DFT results

With Stillinger-Weber (force field), we obtain for CdZn4S2Te3 [R3m] (-0.8% biaxial strain in the (10-10) plane) a lowest optical phonon at the zone centre (negative if imaginary) of 38.91 cm⁻¹.

With r²SCAN, we obtain for Sr2Au12Zn5 [R-3m, no. 166] a field gradient Vzz (Sr) of 5.18 ×10²¹ V/m², a field gradient's asymmetry (Sr) of 0.00, a quadrupole coupling size (Sr) of 38.2 MHz and a highest NQR line (Sr) of 6.37 MHz.

With vdW-DF-cx, we obtain for C2HgN2Se2 [Cmce] a calculated band gap of 0.00 eV.

Calculations on In2AlGaNAs3 [Cm, no. 8] with r²SCAN yield a formation energy of -0.37 eV per atom.

Calculations on Ba6Sn2P [P2_1/c, no. 14] with r²SCAN yield a shear modulus of 8.8 GPa, a Young's modulus of 22.4 GPa, a Poisson ratio of 0.27, a density of 4.27 g/cm³, a hydrostatic bulk modulus of 16.4 GPa and a universal anisotropy index of 0.57.

With r²SCAN, we obtain for double perovskite Sr2CaUO6 a bulk over shear modulus of 2.12, a longitudinal sound speed of 5.46 km/s, a transverse sound speed of 2.94 km/s, a mean sound speed of 3.28 km/s, a Debye temperature of 394 K and a minimum lattice thermal conductivity of 1.0 W/(m K).

Calculations on In5NAs3Sb [R3m, no. 160] with GGA-PBEsol yield a lowest optical phonon at the zone centre (negative if imaginary) of 26.12 cm⁻¹.

With r²SCAN, we obtain for PtScTaO6 [P4_2nm, no. 102] a largest shear thickness coupling k2 of 1.0 %, a largest clamped film e31f of 0.61 C/m² and a largest harvesting figure of 2.1 GPa.

Calculations on Sc3Se [Pnma, no. 62] with r²SCAN yield a largest atomic moment of 0.24 μB, a magnetisation of 0.00 T, a size of the spin polarisation at Fermi level of 0.00 % and a lead of parallel spins over the best other order of -18 meV per magnetic atom.

With r2SCAN+U+rVV10, we obtain for manganese(III) fluoride [P6/m, no. 175] a largest atomic moment of 3.30 μB, a magnetisation of 0.75 T and a lead of parallel spins over the best other order of 13 meV per magnetic atom. Experiment gives MnF3 (monoclinic, C2/c) an ordered moment of 4 μB (for Mn, 4.2 K).

With HSE, we obtain for AlV3O9 [C2/c] a calculated least direct gap of 3.90 eV and a calculated band gap with spin-orbit coupling of 3.90 eV.

With mTASK, we obtain for CeSF [P4/nmm] a calculated band gap of 0.00 eV. Measurements on CeSF (P4/nmm) find an optical gap of 2.3 eV (tetragonal, PbFCl type, diffuse reflectance).

Calculations on Ca vacancy in CaIn2S4 [Cccm] with r2SCAN with HSE06 band edges yield a transition level above valence band (0/-2) of 1.07 eV and a transition level below conduction band (0/-2) of 2.04 eV.

With r²SCAN, we obtain for LaY2Cu2Ga2 [R-3m, no. 166] a nearest neighbours (Cu–Ga) of 2.55 Å, a nearest neighbours (Y–Ga) of 2.90 Å and a nearest neighbours (La–Cu) of 3.29 Å.

Calculations on LaAu2Al3 [P6/mmm] with r²SCAN yield a shear modulus of 54 GPa and a Young's modulus of 138 GPa.

Calculations on ScCu5 [P6/mmm, no. 191] with SevenNet-0 (machine-learned potential) yield a lowest optical phonon at the zone centre (negative if imaginary) of -47.31 cm⁻¹.

Calculations on holes in In3GaP4 [P-43m] with r2SCAN + SOC yield a Seebeck coefficient at 300 K (doping 1e+18 per cm³) of 530 μV/K, a Seebeck coefficient at 300 K (doping 1e+19 per cm³) of 336 μV/K, a Seebeck coefficient at 300 K (doping 1e+20 per cm³) of 165 μV/K and a Seebeck coefficient at 300 K (doping 1e+21 per cm³) of 48 μV/K.

Calculations on the (011) surface of Sr3Fe2O5 [Immm] (ending in half a plane of Sr over O, Sr and O, from the bulk band edges) with r2SCAN+U yield a surface electron affinity of 1.55 eV.

With r2SCAN+U, we obtain for Mn12O5F19 [P1, no. 1] a formation energy of -2.67 eV per atom.

With r2SCAN+rVV10, we obtain for C13H21NO4S [C2, no. 5] an energy above hull of 177 meV/atom, a cohesive energy of 4.48 eV/atom and a density of 1.53 g/cm³.

With AMSET (on HSE06's bands), we obtain for orthorhombic distrontium germanide (wavelength: 850, thickness: 1500, diameter: 30, bias: 3, gap: HSE06, bands: hse06) a mobility of electrons in the photodiode of 116.6 cm²/(V s) and a mobility of holes in the photodiode of 38.5 cm²/(V s).

With r2SCAN+rVV10, we obtain for MgBe2S3 [R3m, no. 160] a calculated least direct gap of 3.87 eV.

Calculations on Y2MnCuC [P4/mmm, no. 123] with r²SCAN yield an interband ε2 (0.5 eV) of 44, an interband ε2 (0.75 eV) of 30, an interband ε2 (1 eV) of 23, an interband ε2 (1.25 eV) of 19, an interband ε2 (1.5 eV) of 12 and an interband ε2 (2 eV) of 11.

Calculations on VSbSe3 [Pnma, no. 62] with r2SCAN+rVV10 yield a quadrupole coupling size (Sb) of 291 MHz and a highest NQR line (Sb) of 86.3 MHz.

Calculations on Bi3SiO7 [P6_3, no. 173] with r²SCAN yield a states at the Fermi level per eV per atom of its element (Bi 6s) of 0.18, a states at the Fermi level per eV per atom of its element (Bi 6p) of 0.064, a states at the Fermi level per eV per atom of its element (Si 3p) of 0.017 and a states at the Fermi level per eV per atom of its element (O 2p) of 0.28.

Calculations on anti-ThCr2Si2-type La2BiO2 with HSE12s yield a volume of 23.6 Å³ per atom.

With GGA-PBEsol, we obtain for EuMgPd [Pnma, no. 62] a resistivity at 300 K (a) of 16 μΩ cm, a resistivity at 300 K (b) of 14 μΩ cm and a resistivity at 300 K (c) of 24 μΩ cm.

With LC-ωPBE, we obtain for Sc8Te3Se9 [C2] a calculated smallest direct gap of 5.655 eV.

Calculations on Cu4In3AlSe8 [P1, no. 1] with r2SCAN shifted to the HSE06 gap yield a refractive index at 589 nm (at 33° from b) of 3.07, a refractive index at 589 nm (at 42° from c) of 3.13 and a refractive index at 589 nm (at 9° from a) of 3.13.

Calculations on RbNaPtH2 [R3m] with GGA-PBEsol yield a mean electron effective mass of 0.52 electron masses.

With r2SCAN+rVV10, we obtain for BiNb2O7 [Cc, no. 9] a net magnetic moment of 0.00 μB per atom.

Calculations on La3NiIn5 [P-62m, no. 189] with r²SCAN (remark: metallic, and in good metals electrons carry most of the heat) yield a bulk over shear modulus of 1.73, a longitudinal sound speed of 3.83 km/s, a transverse sound speed of 2.19 km/s, a mean sound speed of 2.43 km/s, a Debye temperature of 242 K and a minimum lattice thermal conductivity of 0.51 W/(m K).